Simulation summary

[HSE06] Mg3SnO [Pm-3m]: E_f = -1.07 eV per atom
[r²SCAN] Ag₂CuAsS₄ [I4̄, no. 82], at 300 kelvin: phonon frequency below which 50% of the heat is carried for a grain size of 100 nm = 35 cm-1, phonon frequency below which 90% of the heat is carried for a grain size of 100 nm = 137 cm-1
[r²SCAN] Cu₂GeSe₃ [Cc, no. 9], (001) facet, terminated by 2 Cu over Ge: work function Φ = 4.67 eV
[r²SCAN] Cd₃STe₂ [Imm2, no. 44], (001) in-plane biaxial strain of -3%, no out-of-plane cell relaxation: E(ε) − E(0) = 18.73 meV per atom, avg. in-plane stress (+ = tension) = -3.378 GPa
[r²SCAN] Zr₆Cu₅Al [Immm, no. 71]: saturation magnetization = 0.19 T, spin polarization of the density of states at the Fermi level = -45 %
[HSE06] Nb₃V₄Sn₂ [P3̄m1, no. 164], (112̄0) facet, 6.7 Å thin film: theoretical VBM–CBM gap = 0.00 eV
[r2SCAN+U] NiVO₃ [P1̄, no. 2], (001) facet, terminated by Ni over 3 O: vertical relaxation of surface nickel (negative towards the centre of the slab) = -0.48 angstrom
[HSE06] TiGeO₄ [P2/c, no. 13]: V/N = 9.6 Å³/atom
[r²SCAN] Y3HfZn4 [P4/mmm]: C11 = 107 GPa, C12 = 59.6 GPa, C13 = 60.0 GPa, C33 = 114 GPa, C44 = 58.2 GPa, C66 = 57.4 GPa
[r2SCAN+rVV10 shifted to the HSE06 gap] C₇H₅ClO₃ [P2₁/c, no. 14]: refractive index at 589 nm in a direction 19° from the a axis = 1.62, principal index of refraction at λ = 589 nm with vibration direction 24° from c = 1.95, b-axis refractive index at 589 nm = 2.08
[r2SCAN+rVV10] Bi2AsTe [R-3m], (0001) surface, ending in Bi over As: work function Φ = 4.10 eV
[r2SCAN+U] Rb₃ThU₂O₉ [P3m1, no. 156]: E_f = -3.17 eV per atom